1. Th-Fe-In compound Th2Fe2In in I4/mmm, #139: r²SCAN density 9.78 g/cm^3, atomisation energy per atom 4.62 eV per atom, N(E_F) 0.825 per eV per atom
2. C26H12Te8 in P-1, #2: HSE06+D3(BJ) calculated VBM–CBM gap 1.85 eV
3. 3R-tungsten(IV) sulfide in R3m, #160: r2SCAN+rVV10 and r2SCAN maximum longitudinal piezoelectric modulus e 0.35 C m⁻², largest longitudinal piezoelectric modulus d 1.8 pC/N, largest shear piezoelectric strain coefficient 3.6 pC/N, absolute hydrostatic piezoelectric constant d_h 1.7 pC/N, max. longitudinal piezo voltage constant g 36.5 mV m/N, maximum k_t² 0.4 %
4. La-Ru-Zn compound La2RuZn6 in C2/m, #12: r²SCAN g(E_F) 0.37 per eV per atom
5. La2NiRhGe4 (lanthanum nickel rhodium germanide) in Amm2, #38: r²SCAN L* 73, CIELAB red-green coordinate a* 1, b* value 4, chroma (C*_ab) 4
6. YFeC (yttrium iron carbide) in P42/mmc, #131: r²SCAN magnetic moment per atom 0.00 μ_B/atom
7. CaAl2O4 in P21/m, interstitial Al: HSE06 (0/-1) thermodynamic transition level above the valence band edge 6.53 eV, (0/-1) thermodynamic transition level below the conduction band edge 0.35 eV
8. CaYSe2 in R-3m: r²SCAN unit cell dimension a 4.101 Å, lattice parameter c 20.42 Å, density 4.806 g/cm^3, avg. NN distance r_NN 2.907 Å, shortest bond length from Se to its first coordination sphere 2.899 Å, first-shell Se bond distance (max.) 2.933 Å